First-principles data

Compound; Space group; Functional; Result
RbLiPdF6; P312; r2SCAN; "electrons per atom (filled shells, Rb 4p) 6.0; band centre from the valence band top (filled shells, Rb 4p) -7.25 eV; electrons per atom (filled shells, Pd 4d) 7.5; band centre from the valence band top (filled shells, Pd 4d) -3.15 eV; electrons per atom (filled shells, F 2p) 5.6; band centre from the valence band top (filled shells, F 2p) -2.42 eV"
Ba2Au4ZnGa3; P-4m2; r2SCAN; "electrons per atom (filled shells, Ga 4s) 1.6; band centre from the Fermi level (filled shells, Ga 4s) -6.15 eV; electrons per atom (filled shells, Ga 4p) 2.6; band centre from the Fermi level (filled shells, Ga 4p) -2.81 eV"
La2CuIrO6; C2/m; r2SCAN+U; "electrons per atom (filled shells, La 5d) 1.1; band centre from the valence band top (filled shells, La 5d) -3.98 eV; electrons per atom (filled shells, La 4f) 0.2; band centre from the valence band top (filled shells, La 4f) -3.01 eV; electrons per atom (filled shells, Cu 3d) 9.2; band centre from the valence band top (filled shells, Cu 3d) -4.00 eV"
C6H8CdN6O6; P21/c; r2SCAN+rVV10; "electrons per atom (filled shells, N 2p) 3.6; band centre from the valence band top (filled shells, N 2p) -4.12 eV; electrons per atom (filled shells, H 1s) 0.5; band centre from the valence band top (filled shells, H 1s) -6.88 eV"